compound	symmetry	case	theory	remark	result
CaTi2O5	Pbam	Ca-site La	r2SCAN with HSE06 band edges	further charges may be stable; Its formation energy is below zero at every Fermi level, so either the crystal takes up this defect in bulk, or a competing phase that would limit it isn't listed	transition level ε(+1/0) measured from the VBM 3.69 eV; transition level ε(+1/0) measured down from the CBM 0.60 eV
BaGa2Ge2O8	P21/c	Ba-site K	r2SCAN with HSE06 band edges	further charges may be stable	transition level ε(0/-1) measured from the VBM 1.61 eV; transition level ε(0/-1) measured down from the CBM 3.71 eV
ordered Ge0.25Si0.75O2	P3221	vacancy on the O sublattice, Wyckoff site 6c, atomic coordinates 0.21, 0.64, 0.8	r2SCAN with HSE06 band edges	further charges may be stable	transition level ε(+2/0) measured from the VBM 2.88 eV; transition level ε(+2/0) measured down from the CBM 4.09 eV
Cu2HgSiSe3S	Cm	vacancy on the Se sublattice, site 2a: 0.64 0 0.21	r2SCAN with HSE06 band edges	-	transition level ε(+2/0) measured from the VBM 0.09 eV; transition level ε(+2/0) measured down from the CBM 0.99 eV; transition level ε(0/-1) measured from the VBM 0.94 eV; transition level ε(0/-1) measured down from the CBM 0.13 eV
Cu2GaAlSe4	I-42m	Se-site N	DD-RSH-CAM	further charges may be stable	transition level ε(0/-1) measured from the VBM 0.93 eV; transition level ε(0/-1) measured down from the CBM 0.97 eV
monoclinic HfO2	P21/c	Mg–Ta defect pair (Mg_Hf–Ta_Hf)	DFT (r2SCAN)	-	transition level ε(-1/-2) measured from the VBM 4.31 eV; transition level ε(-2/-3) measured from the VBM 4.77 eV